{"formula": "YPtAl", "sg": "Pnma", "xc": "DFT (r2SCAN)", "Fermi velocity [10⁵ m/s]": 4.46}
{"formula": "YPdAl", "sg": "Pnma", "xc": "DFT (r2SCAN)", "Fermi velocity [10⁵ m/s]": 4.52}